Mn12Si5 (R32, No. 155) was studied in GGA-PBEsol, where its unit cell volume (hexagonal axes, 51 atoms) equals 573.0 Å³.

Within PET-OMAD-S (machine-learned potential), Ta3W3Al2 (R32, No. 155) is found to have a unit cell volume (hexagonal axes, 24 atoms) of 386.0 Å³.

LiBaZnF6 (P312) was studied in PET-MAD-S 1.6 (machine-learned potential), where its unit cell volume (9 atoms) equals 131.3 Å³ and its volume per atom equals 14.59 Å³.

SbNbCl8 (Cmmm, No. 65) was studied in PBE+D3(BJ), where its unit cell volume equals 537.5 Å³, its number of atoms in the cell equals 20 and its volume per atom equals 26.87 Å³.

rubidium cadmium chloride (P63mc, No. 186) was studied in LDA, where its unit cell volume equals 265.0 Å³ and its number of atoms in the cell equals 10.

Pb2SnTiO6 (P4mm, No. 99) was studied in GGA-PBEsol, where its unit cell volume (10 atoms) equals 130.3 Å³.

Within r²SCAN, MgH3SCl3 (R3m) is found to have a unit cell volume (hexagonal axes, Z = 3) of 392.6 Å³ and a volume per atom of 16.36 Å³.

Within GGA-PBEsol, Ag2Sb (Fm-3m, No. 225) is found to have a unit cell volume of 268.5 Å³, a number of formula units Z of 4 and a volume per atom of 22.37 Å³.

ZrTi2Pd4As4 (Pm, No. 6) was studied in r²SCAN, where its unit cell volume (Z = 1) equals 188.9 Å³.

Ba3Sn5 (Cmcm, No. 63) was studied in r²SCAN, where its unit cell volume equals 1139 Å³, its number of atoms in the cell equals 32 and its volume per atom equals 35.59 Å³.

B3Sb2As (P3m1, No. 156) was studied in LDA, where its unit cell volume (Z = 1) equals 96.29 Å³.

FeCoF2Cl2 (Cmmm, No. 65) was studied in MACE-MPA-0 (machine-learned potential), where its unit cell volume equals 209.4 Å³, its number of atoms in the cell equals 12 and its volume per atom equals 17.45 Å³.

SnReS3Se (P3m1, No. 156) was studied in rVV10, where its unit cell volume (6 atoms) equals 132.7 Å³.

Within GGA-PBE, CsICl2 (R-3m) is found to have a unit cell volume (hexagonal axes) of 469.6 Å³ and a number of atoms in the cell of 12.

Within r²SCAN, Ho3RuC4 (C2/m, No. 12) is found to have a unit cell volume (Z = 4) of 434.2 Å³.

Tl2MgF4 (I4/mmm, No. 139) was studied in r²SCAN, where its unit cell volume equals 228.5 Å³ and its number of atoms in the cell equals 14.